Task: estimate the PET-OMAD-S (machine-learned potential) result for CdSnTe$_{2}$ (R$\bar{3}$m).
Answer: cell volume V (hexagonal axes, Z = 3) 345.1 Å³

Task: estimate the r²SCAN result for Hg3BeSe2Te2 (R3m).
Answer: cell volume V (hexagonal axes) 704.6 Å³ and number of atoms in the cell 24

Q: What does r²SCAN give for Sr$_{2}$Tl (P$\bar{6}$2m)?
A: The cell volume V (Z = 3) is 363.1 Å³.

Task: estimate the r²SCAN result for Zr$_{2}$InB$_{2}$ (Cmmm).
Answer: cell volume V 153.7 Å³ and number of formula units Z 2

Task: estimate the r²SCAN result for Rh3CuGa4 (P4/mmm).
Answer: cell volume V 108.0 Å³ and number of formula units Z 1

Task: estimate the PBE result for YScAlN3 (I4mm).
Answer: cell volume V (Z = 2) 144.1 Å³ and volume per atom 12.01 Å³

Q: What does PBE+D3(BJ) give for Zr$_{3}$Se$_{5}$Te (P3m1)?
A: The cell volume V is 223.3 Å³ and the number of atoms in the cell is 9.

Task: estimate the HSE06 result for CuCo$_{2}$Ni$_{2}$ (C2/m) (remark: doubtful: the cell isn't fully relaxed).
Answer: cell volume V 117.8 Å³, number of atoms in the cell 10 and volume per atom 11.78 Å³

Q: What does PET-MAD-S 1.6 (machine-learned potential) give for Ta$_{2}$NbW$_{3}$C$_{5}$ (P1)?
A: The cell volume V is 124.7 Å³ and the number of formula units Z is 1.

Q: What does r²SCAN+rVV10 give for K$_{7}$NbAs$_{4}$ (Pmn2$_{1}$)?
A: The cell volume V is 759.8 Å³ and the number of atoms in the cell is 24.

Task: estimate the PBE result for W$_{2}$MoN$_{3}$ (P3m1).
Answer: cell volume V 142.7 Å³ and number of atoms in the cell 12

Q: What does PBEsol give for ThScSn (I4/mmm)?
A: The cell volume V (12 atoms) is 322.8 Å³.

Q: What does SCAN give for WAl$_{2}$ (I4/mmm)?
A: The cell volume V (Z = 2) is 89.76 Å³.

Q: What does r²SCAN+D4 give for La$_{2}$Bi$_{2}$O$_{4}$SeS (Pm)?
A: The cell volume V is 205.7 Å³ and the number of atoms in the cell is 10.

Task: estimate the TM result for TaNb$_{2}$Mn (Immm).
Answer: cell volume V 127.8 Å³ and number of formula units Z 2

Q: What does PET-OMAD-S (machine-learned potential) give for Sc$_{2}$Ni$_{2}$Ge (Immm)?
A: The cell volume V is 153.6 Å³, the number of atoms in the cell is 10 and the volume per atom is 15.36 Å³.

Task: estimate the r²SCAN result for Rb2Ba4Sn7Sb2O24 (P-1).
Answer: cell volume V (Z = 1) 643.5 Å³

Q: What does r²SCAN+U give for FeRhO4 (P21/c)?
A: The cell volume V (Z = 2) is 123.2 Å³.

Task: estimate the r²SCAN+rVV10 result for GaAl$_{2}$P$_{2}$Sb (Imm2).
Answer: cell volume V (12 atoms) 274.8 Å³

Task: estimate the r²SCAN result for SnB2TiO6 (R-3).
Answer: cell volume V (hexagonal axes) 333.8 Å³ and number of atoms in the cell 30

Task: estimate the sX-LDA result for NO$_{2}$ (P$\bar{1}$).
Answer: cell volume V 67.57 Å³ and number of atoms in the cell 6

Task: estimate the PBE result for K$_{2}$BaGeS$_{4}$ (Cc).
Answer: cell volume V 930.9 Å³ and number of formula units Z 4

Q: What does HSE06 give for BaSiSe$_{3}$ (C2/m)?
A: The cell volume V (20 atoms) is 588.7 Å³.

Task: estimate the r²SCAN+rVV10 result for KLiPuCl$_{6}$ (P$\bar{3}$1c).
Answer: cell volume V (18 atoms) 514.3 Å³